Calculated properties

formula; symmetry; method; result
Al2Cu3Pd; C2/m; r²SCAN; "average QTAIM atomic volume of Pd 22.2 Å³; average QTAIM atomic volume of Cu 13.5 Å³; average QTAIM atomic volume of Al 7.7 Å³"
NbEu3O6; P2_1/c; r²SCAN; "average QTAIM atomic volume of Eu 16.7 Å³; average QTAIM atomic volume of Nb 9.0 Å³; average QTAIM atomic volume of O 14.0 Å³"
ZrRuSi; Pnma; r²SCAN; "average QTAIM atomic volume of Zr 13.6 Å³; average QTAIM atomic volume of Ru 19.6 Å³; average QTAIM atomic volume of Si 15.2 Å³"
Pd4ScBa2Sb3; P-4m2; r²SCAN; "average QTAIM atomic volume of Ba 26.1 Å³; average QTAIM atomic volume of Sc 13.6 Å³; average QTAIM atomic volume of Pd 23.8 Å³; average QTAIM atomic volume of Sb 27.0 Å³"